InGaP<sub>2</sub> (P3m1)
functional: HSE06
unit cell volume: 92.04 Å³
number of formula units Z: 1

PbSiO<sub>4</sub> (P-42<sub>1</sub>m)
functional: PBEsol
unit cell volume: 128.1 Å³
number of formula units Z: 2
volume per atom: 10.68 Å³